## Ag8GeS6 (space group Pmn21)
DFT-r2SCAN results
mean Bader charge (Ag): 0.39 e
mean Bader charge (Ge): 1.43 e
mean Bader charge (S): -0.75 e

## Rb3Sr2BiO6 (space group C2/m)
DFT-r2SCAN results
mean Bader charge (Rb): 0.82 e
mean Bader charge (Sr): 1.58 e
mean Bader charge (Bi): 2.44 e
mean Bader charge (O): -1.34 e

## CaPdCu4 (space group F-43m)
DFT-r2SCAN results
mean Bader charge (Ca): 1.34 e
mean Bader charge (Pd): -0.61 e
mean Bader charge (Cu): -0.18 e

## Fe4InSb12 (space group Im-3)
DFT-r2SCAN results
mean Bader charge (Fe): 0.08 e
mean Bader charge (In): 0.45 e
mean Bader charge (Sb): -0.06 e

## Ca2Ag5Zn12 (space group R-3m)
DFT-r2SCAN results
mean Bader charge (Ca): 1.40 e
mean Bader charge (Ag): -0.37 e
mean Bader charge (Zn): -0.08 e

## SnOF2 (space group Pca21)
r2SCAN+rVV10 results
mean Bader charge (Sn): 2.71 e
mean Bader charge (O): -1.29 e
mean Bader charge (F): -0.71 e

## SrMgCu2H6 (space group C2/c)
DFT-r2SCAN results
mean Bader charge (Sr): 1.50 e
mean Bader charge (Mg): 1.68 e
mean Bader charge (Cu): 0.21 e
mean Bader charge (H): -0.60 e

## Zr2Ru12Si7 (space group P-6)
DFT-r2SCAN results
mean Bader charge (Zr): 1.78 e
mean Bader charge (Ru): -0.69 e
mean Bader charge (Si): 0.67 e

## LaCeSi (space group I4/mmm)
DFT-r2SCAN results
mean Bader charge (La): 1.26 e
mean Bader charge (Ce): 0.60 e
mean Bader charge (Si): -1.87 e

## Ca2Au3Zn4Ge (space group P-4m2)
DFT-r2SCAN results
mean Bader charge (Ca): 1.46 e
mean Bader charge (Au): -1.13 e
mean Bader charge (Zn): 0.21 e
mean Bader charge (Ge): -0.37 e

## Ag3Sn2Si3P6 (space group I-43m)
DFT-r2SCAN results
mean Bader charge (Ag): 0.09 e
mean Bader charge (Sn): 0.72 e
mean Bader charge (Si): 2.06 e
mean Bader charge (P): -1.31 e

## BaNi12P6 (space group R-3m)
DFT-r2SCAN results
mean Bader charge (Ba): 1.30 e
mean Bader charge (Ni): 0.14 e
mean Bader charge (P): -0.50 e

## Pd4Pt4Ga (space group I4/mmm)
DFT-r2SCAN results
mean Bader charge (Pd): 0.00 e
mean Bader charge (Pt): -0.21 e
mean Bader charge (Ga): 0.87 e

## AuGaO2 (space group R-3m)
DFT-r2SCAN results
mean Bader charge (Au): 0.44 e
mean Bader charge (Ga): 1.99 e
mean Bader charge (O): -1.22 e

## Ti3Ni12Sb (space group P4/mmm)
DFT-r2SCAN results
mean Bader charge (Ti): 1.46 e
mean Bader charge (Ni): -0.39 e
mean Bader charge (Sb): 0.28 e

## TlV4O10 (space group P-1)
r2SCAN+U results
mean Bader charge (Tl): 0.89 e
mean Bader charge (V): 2.28 e
mean Bader charge (O): -1.00 e

## CuFeO(PO4) (space group Pnma)
r2SCAN+U results
mean Bader charge (Cu): 1.25 e
mean Bader charge (Fe): 1.99 e
mean Bader charge (P): 3.90 e
mean Bader charge (O): -1.43 e

## Zn8Ga6Al (space group R-3)
DFT-r2SCAN results
mean Bader charge (Zn): -0.08 e
mean Bader charge (Ga): -0.05 e
mean Bader charge (Al): 0.93 e

## Li3SmDy2Se6 (space group C2/m)
DFT-r2SCAN results
mean Bader charge (Li): 0.91 e
mean Bader charge (Sm): 1.87 e
mean Bader charge (Dy): 1.88 e
mean Bader charge (Se): -1.40 e

## LaCuAs2 (space group I4/mmm)
DFT-r2SCAN results
mean Bader charge (La): 1.60 e
mean Bader charge (Cu): 0.13 e
mean Bader charge (As): -0.86 e

## C15H18BrNO3 (space group P21)
r2SCAN+rVV10 results
mean Bader charge (C): 0.05 e
mean Bader charge (H): 0.06 e
mean Bader charge (O): -0.72 e
mean Bader charge (N): 0.42 e
mean Bader charge (Br): -0.10 e

## Zn6InGa12 (space group R-3m)
DFT-r2SCAN results
mean Bader charge (Zn): 0.04 e
mean Bader charge (In): 0.17 e
mean Bader charge (Ga): -0.04 e

## ZrSn2 (space group P6222)
DFT-r2SCAN results
mean Bader charge (Zr): 1.25 e
mean Bader charge (Sn): -0.63 e

## Sc3P2S (space group Immm)
DFT-r2SCAN results
mean Bader charge (Sc): 1.70 e
mean Bader charge (P): -1.81 e
mean Bader charge (S): -1.48 e

## AcPaPt2Ge2 (space group P-3m1)
DFT-r2SCAN results
mean Bader charge (Ac): 1.79 e
mean Bader charge (Pa): 1.86 e
mean Bader charge (Pt): -1.38 e
mean Bader charge (Ge): -0.44 e

## CaBi2O4 (space group R3m)
DFT-r2SCAN results
mean Bader charge (Ca): 1.60 e
mean Bader charge (Bi): 1.85 e
mean Bader charge (O): -1.33 e

## Nb3RhIr2 (space group P4/mmm)
DFT-r2SCAN results
mean Bader charge (Nb): 1.16 e
mean Bader charge (Rh): -1.04 e
mean Bader charge (Ir): -1.22 e

## Ba6Cd2In (space group Fmmm)
DFT-r2SCAN results
mean Bader charge (Ba): 0.82 e
mean Bader charge (Cd): -1.56 e
mean Bader charge (In): -1.80 e

## La9Mg5Ni4 (space group P4/mmm)
DFT-r2SCAN results
mean Bader charge (La): 0.89 e
mean Bader charge (Mg): -0.26 e
mean Bader charge (Ni): -1.69 e

## Cr2ZnN (space group R3m)
DFT-r2SCAN results
mean Bader charge (Cr): 0.92 e
mean Bader charge (Zn): -0.27 e
mean Bader charge (N): -1.56 e

## Ca2Ni7P4 (space group Pmn21)
DFT-r2SCAN results
mean Bader charge (Ca): 1.37 e
mean Bader charge (Ni): 0.01 e
mean Bader charge (P): -0.70 e

## beta-ZnC2O4
DFT-r2SCAN results
mean Bader charge (Zn): 1.43 e
mean Bader charge (C): 1.78 e
mean Bader charge (O): -1.25 e